crystal & space group & system & theory & remark & result \\
\hline
CuPRb₂ & No. 63 & - & r²SCAN+rVV10 & - & theoretical least direct gap 1.29 eV \\
LaMgCuP2 & P3m1 & holes & HSE06 with spin–orbit coupling & - & highest power factor over relaxation time (300 K) 8.7 ×10¹⁰ W/(m K² s); highest power factor over relaxation time (600 K) 30 ×10¹⁰ W/(m K² s); highest power factor over relaxation time (900 K) 58 ×10¹⁰ W/(m K² s) \\
IrRu₂Zr₃ & No. 123 & Ir-193 Moessbauer spectrometry & r²SCAN & - & isomer shift against Ir metal (Ir) 1.65 mm/s \\
CuS₂ScSrTe & No. 63 & - & r²SCAN & - & electrons per atom (filled shells, Cu 3d) 9.7; band centre from the valence band top (filled shells, Cu 3d) -2.81 eV; electrons per atom (filled shells, Sc 3d) 1.7; electrons per atom (filled shells, Te 5s) 1.8; band centre from the valence band top (filled shells, Te 5s) -11.61 eV; electrons per atom (filled shells, Te 5p) 4.9 \\
MgPdZn & No. 63 & - & r²SCAN & - & field gradient Vzz (Mg) 0.98 ×10²¹ V/m²; field gradient's asymmetry (Mg) 0.41; quadrupole coupling size (Mg) 4.73 MHz; highest NQR line (Mg) 1.38 MHz; field gradient Vzz (Pd) -4.15 ×10²¹ V/m²; field gradient's asymmetry (Pd) 0.49 \\
BrLuO & No. 166 & two-dimensional structure, layer number N = 1 & r²SCAN+D3(BJ) & - & cleavage energy 0.26 J/m2 \\
Rh3Zn & C2/m & - & r²SCAN & - & formation energy -0.18 eV/atom \\
epitaxial BaSrO (Ba fraction 0.75)/Si(001) interface, with 0 added O atoms & - & - & r²SCAN+rVV10 & not checked against measurements & electronic permittivity of the film along the normal 3.89 \\
LiS₂Sb & No. 15 & - & r²SCAN & - & energy above hull 15 meV/atom; cohesive energy 3.28 eV/atom; density 3.71 g/cm³; formation energy with spin-orbit coupling -0.766 eV/atom \\
MgRhRuSn & No. 216 & - & r²SCAN & - & electrons per atom (filled shells, Ru 4d) 7.8; band centre from the Fermi level (filled shells, Ru 4d) -1.73 eV; electrons per atom (filled shells, Rh 4d) 8.6; band centre from the Fermi level (filled shells, Rh 4d) -2.35 eV; electrons per atom (filled shells, Sn 5s) 1.3; band centre from the Fermi level (filled shells, Sn 5s) -8.34 eV \\
O₃Pb₂ & No. 148 & - & GW (G0W0@r²SCAN) & - & theoretical widest gap near the Fermi level 1.895 eV; theoretical gap between filled and empty levels 1.895 eV \\
Mg₂O₈Te₃ & No. 15 & (1 0 0) surface plane, terminated by a half layer of O, with a half layer of Te, a half layer of O and O beneath, from the bulk band edges & r²SCAN & - & surface ionization energy 6.11 eV \\
AgP₃Se₆ & No. 5 & - & r²SCAN+rVV10 & - & elastic constant (C46) 1.2 GPa \\
LaScPd2 & R-3m & - & r²SCAN & - & states at the Fermi level 0.76 per eV per atom \\
MgPSSe₂ & No. 12 & - & r²SCAN+rVV10 & - & elastic constant (C11) 99.1 GPa; elastic constant (C12) 27.4 GPa; elastic constant (C13) 5.5 GPa; elastic constant (C22) 95.9 GPa; elastic constant (C23) 8.6 GPa; elastic constant (C33) 31.4 GPa \\
As₃Cd₂SbSn₂ & No. 5 & - & r²SCAN+rVV10 & - & mean phonon frequency 134 cm-1; Debye temperature of the mean phonon frequency 258 K; widest phonon gap 0 cm-1; zero point energy 25.0 meV/atom; isochoric specific heat at 298 K 0.236 J/(g K) \\
Mn₅TaTi₄ & No. 123 & - & r²SCAN & - & nearest neighbours (Ti–Mn) 2.58 Å; nearest neighbours (Ta–Mn) 2.63 Å \\
InScZr & No. 194 & (101̄0) surface plane, 17.3 Å slab & GGA-PBEsol & doubtful: the cells may differ in a second way, such as a distortion that only some of them made, so their differences needn't come from the stated change & density of states within about 0.2 eV of the Fermi level 1.146 states/eV per atom \\
Cs2PdSb2 & Cmcm & - & r²SCAN with spin–orbit coupling & The undoped crystal's own electrons and holes change the coefficient by 10 μV/K or more up to 10¹⁹ per cm³ at 900 K, and the second set's often at heavier doping and lower temperature too. Those values, of which some even have their sign reversed, hang on the gap, and on giving electrons and holes the same relaxation time. HSE06 gives these bands a gap of 1.23 eV & undoped carriers of each sign (600 K) 4e+16 per cm³; undoped carriers of each sign (900 K) 1.7e+18 per cm³ \\
GaNi₂Zr₂ & No. 71 & - & r²SCAN & - & resistivity times mean free path along worst axis 17.3 ×10⁻¹⁶ Ω m² \\
Al3PAs2 & P3m1 & +2% uniaxial strain along [1-100] & r²SCAN & - & energy relative to the unstrained cell 3.394 meV/atom; uniaxial stress, positive in tension 2.483 GPa \\
Al₄Cu₃GaY₂ & No. 115 & - & r²SCAN & - & resistivity times mean free path along worst axis 20.0 ×10⁻¹⁶ Ω m² \\
Ba2Ga7Sn & P-4m2 & - & r²SCAN & - & superconducting gap 0.026 meV; London penetration depth 46 nm; coherence length 5800 nm; Sommerfeld coefficient with phonon enhancement 7.7 mJ/(K² mol of formula units); states of both spins at Fermi level 0.24 per eV per atom; plasma energy 5.1 eV \\
Al₂As₅Ga₄P & No. 146 & neutral point defect V_{Al} (site 2 of 2), 48-atom supercell & r²SCAN & - & mean outward shift of the defect site's first shell of neighbours -0.175 Å; largest shift of a host atom 0.190 Å \\